## C11H14O4 (P21)
r²SCAN+rVV10 results
hole effective mass along the b axis: 4.3 mₑ
effective mass of holes at 4° to the c-axis: 4.8 mₑ
valence-band hole effective mass at an angle of 4° to the reciprocal axis a*: 12 mₑ